Computed values

Compound & Space group & System & Method & Strain energy per atom [meV per atom] & ⟨σ$_{∥}$⟩ (tension positive) [GPa] \\
\hline
Pb$_{3}$SnSeTe$_{3}$ & P4/mmm, no. 123 & (001)-plane biaxial strain: +3%, cell clamped out of plane & SCAN & 21.23 & 3.160 \\